compound; space group; functional; computed smallest direct gap [eV]
PtCdSr3O6; R-3c; hybrid DFT (HSE06); 4.022